DFT results

At the r²SCAN level, Mg2Bi (space group No. 164) shows a unit cell volume (6 atoms) of 190.7 Å³ and a volume per atom of 31.78 Å³.

According to LDA, KLiTe (space group No. 129) has a unit cell volume of 164.4 Å³, a number of atoms in the cell of 6 and a volume per atom of 27.40 Å³.